According to r²SCAN, ZnNbO3F (C2/m) (at 600 K) has a lattice thermal conductivity within one 100 nm grain (a) of 1.7 W/(m K), a lattice thermal conductivity within one 100 nm grain (b) of 3.0 W/(m K) and a lattice thermal conductivity within one 100 nm grain (c) of 2.7 W/(m K). According to r2SCAN+rVV10, β-HfNBr (R-3m) (at 600 K) has a lattice thermal conductivity within one 100 nm grain (a) of 7.2 W/(m K), a lattice thermal conductivity within one 100 nm grain (b) of 7.2 W/(m K) and a lattice thermal conductivity within one 100 nm grain (c) of 0.45 W/(m K). At the r²SCAN level, Ge3O4 (P42/mbc) (at 300 K) shows a lattice thermal conductivity within one 100 nm grain (a) of 4.0 W/(m K), a lattice thermal conductivity within one 100 nm grain (b) of 4.0 W/(m K) and a lattice thermal conductivity within one 100 nm grain (c) of 8.1 W/(m K). According to r²SCAN, Sr3GaN3 (P63/m) (at 300 K) has a lattice thermal conductivity within one 100 nm grain (a) of 2.7 W/(m K), a lattice thermal conductivity within one 100 nm grain (b) of 2.7 W/(m K) and a lattice thermal conductivity within one 100 nm grain (c) of 4.3 W/(m K). According to r2SCAN+U, Y2MgMnO6 (P21/c) (at 600 K) has a lattice thermal conductivity within one 100 nm grain (a) of 2.9 W/(m K), a lattice thermal conductivity within one 100 nm grain (b) of 2.8 W/(m K) and a lattice thermal conductivity within one 100 nm grain (c) of 2.9 W/(m K). According to r²SCAN, Ag2GaAlO4 (I-4) (at 300 K) has a lattice thermal conductivity within one 100 nm grain (a) of 1.0 W/(m K), a lattice thermal conductivity within one 100 nm grain (b) of 1.0 W/(m K) and a lattice thermal conductivity within one 100 nm grain (c) of 0.78 W/(m K). At the r2SCAN+U level, UB4O8 (C2/c) (at 300 K) shows a lattice thermal conductivity within one 100 nm grain (a) of 6.0 W/(m K), a lattice thermal conductivity within one 100 nm grain (b) of 8.0 W/(m K) and a lattice thermal conductivity within one 100 nm grain (c) of 8.0 W/(m K). At the r²SCAN level, Cu4TiS4 (I-42m) (at 300 K) shows a lattice thermal conductivity within one 100 nm grain (a) of 2.2 W/(m K), a lattice thermal conductivity within one 100 nm grain (b) of 2.2 W/(m K) and a lattice thermal conductivity within one 100 nm grain (c) of 1.6 W/(m K). At the r²SCAN level, CaScO(BO3) (Pnma) (at 300 K) shows a lattice thermal conductivity within one 100 nm grain (a) of 2.2 W/(m K), a lattice thermal conductivity within one 100 nm grain (b) of 3.5 W/(m K) and a lattice thermal conductivity within one 100 nm grain (c) of 2.2 W/(m K). According to r2SCAN+U, Ni3Mo2O8(TeO3) (C2/m) (at 300 K) has a lattice thermal conductivity within one 100 nm grain (a) of 3.4 W/(m K), a lattice thermal conductivity within one 100 nm grain (b) of 3.5 W/(m K) and a lattice thermal conductivity within one 100 nm grain (c) of 2.5 W/(m K). According to r²SCAN, Mn2GaCr3S8 (R-3m) (at 300 K) has a lattice thermal conductivity within one 100 nm grain (a) of 5.1 W/(m K), a lattice thermal conductivity within one 100 nm grain (b) of 5.1 W/(m K) and a lattice thermal conductivity within one 100 nm grain (c) of 4.8 W/(m K). According to r2SCAN+U, BaCoNb2O8 (P-1) (at 300 K) has a lattice thermal conductivity within one 100 nm grain (a) of 1.3 W/(m K), a lattice thermal conductivity within one 100 nm grain (b) of 2.1 W/(m K) and a lattice thermal conductivity within one 100 nm grain (c) of 1.1 W/(m K).